Calculated properties

Formula & Symmetry & Method & Result \\
\hline
K$_{2}$BeS$_{2}$ & Ibam & HSE06 & computed direct band gap 4.52 eV; computed E$_{g}$^SOC 4.31 eV \\
Al$_{5}$O$_{6}$(AsO$_{4}$) & P$\bar{1}$ & HSE06 & computed direct band gap 5.32 eV \\
Mg$_{3}$Hg$_{2}$Se$_{5}$ & I$\bar{4}$m2 & HSE06 & computed direct band gap 1.41 eV; crystal density 5.23 g/cm^3; decomposition energy (negative if stable) 9 meV atom⁻¹ \\
KLi$_{6}$WO$_{6}$ & R$\bar{3}$m & HSE06 & computed direct band gap 1.81 eV \\